First-principles data

| formula | space group | method | remark | magnetic moment [μB per formula unit] |
|---|---|---|---|---|
| Sm<sub>2</sub>O<sub>2</sub>Te | I4/mmm | GGA-PBE | 4f moments left out | 0.00 |
| MnGe<sub>4</sub> | Im-3m | MVS | another spin order may be lower | 3.8 |
| Ta8SbSe | P42/mmc | r²SCAN | - | 0.00 |
| CsBaCo₂O₅ (cesium barium cobalt oxide) | #8 | r2SCAN+U | - | 0.00 |
| Sr<sub>2</sub>La<sub>2</sub>CoTe<sub>2</sub>O<sub>12</sub> | R-3 | HSE | doubtful: two programs disagree under PBEsol; another spin order may be lower | 3.00 |
| BaZn<sub>2</sub> | P6/mmm | r²SCAN | - | 0.00 |